MgCl₂ (magnesium chloride), sheet, +1% in-plane biaxial strain
functional: r²SCAN
mean electron mass: 0.40 electron masses

C₁₀H₁₀F₂O₆ (P1̄)
functional: r²SCAN+rVV10
mean electron mass: 14.00 electron masses